DFT results

## LaMn2Si2 in I4/mmm
DFT-PBEsol results
unit cell volume: 164.7 Å³
number of atoms in the cell: 10

## Heusler Ru2NbGa
DFT-PBEsol results
unit cell volume: 229.9 Å³
number of formula units Z: 4
volume per atom: 14.37 Å³

## HfZr3CN3 in Pm-3m
BEEF-vdW results
unit cell volume (Z = 1): 98.25 Å³

## 4H-SrMnO3 in P63/mmc
DFT-PBEsol results
remark: not the ground state
unit cell volume: 230.7 Å³
number of formula units Z: 4

## WGeO4 in Pnna
r2SCAN+rVV10 results
unit cell volume: 310.4 Å³
number of atoms in the cell: 24
volume per atom: 12.93 Å³

## Ba3Fe2Ga2Al2O12 in P21
r2SCAN+U results
unit cell volume: 658.1 Å³
number of atoms in the cell: 42

## K2NaSbF6 in Fm-3m
DFT-r2SCAN results
unit cell volume (Z = 4): 677.2 Å³

## MgCdZn2O4 in R3m
MACE-MPA-0 (machine-learned potential) results
unit cell volume (hexagonal axes): 321.6 Å³
number of atoms in the cell: 24

## Ba2Ag5BiSe3S3 in Cm
DFT-PBEsol results
unit cell volume (Z = 2): 665.6 Å³

## Cu2HgIn2Se5 in Cm
DFT-r2SCAN results
unit cell volume (20 atoms): 510.4 Å³

## NaCs3H4 in Pmmm
PET-OMat-S (machine-learned potential) results
unit cell volume: 229.3 Å³
number of formula units Z: 1

## Ag2BaGaTe4 in I-42m
DFT-r2SCAN results
unit cell volume: 510.7 Å³
number of atoms in the cell: 16
volume per atom: 31.92 Å³

## silver(I) nitrate in R3c
DFT-PBEsol results
unit cell volume (hexagonal axes, Z = 6): 381.1 Å³
volume per atom: 12.70 Å³

## BeHgZnTe3 in Imm2
DFT-r2SCAN results
unit cell volume (Z = 2): 343.1 Å³

## SrBeSbH in P3m1
DFT-PBEsol results
unit cell volume: 73.56 Å³
number of atoms in the cell: 4

## Ti2Rh3Cu in P-3m1
DFT-PBEsol results
unit cell volume: 164.3 Å³
number of atoms in the cell: 12
volume per atom: 13.69 Å³

## Ti5N6 in P-4m2
DFT-r2SCAN results
unit cell volume (Z = 4): 469.0 Å³

## K2HgO2 in I4/mmm
SevenNet-l3i5 (machine-learned potential) results
unit cell volume (10 atoms): 226.1 Å³

## Hf2Ti2C3N in R3m
DFT (LDA) results
unit cell volume (hexagonal axes, Z = 3): 257.2 Å³
volume per atom: 10.72 Å³

## CuNiO(SO4) in C2/c
r2SCAN+U results
unit cell volume: 347.8 Å³
number of formula units Z: 4

## HfTiV2Se2Te6 in P1
r2SCAN+D3(BJ) results
unit cell volume: 313.9 Å³
number of formula units Z: 1

## NaAg3Ga20S32 in I-42m
DFT-HSE06 results
unit cell volume: 2512 Å³
number of atoms in the cell: 112

## ScFeH3 in Pm-3m
DFT-r2SCAN results
unit cell volume: 38.15 Å³
number of formula units Z: 1

## KYMgCl6 in P-31c
r2SCAN+rVV10 results
unit cell volume: 511.4 Å³
number of atoms in the cell: 18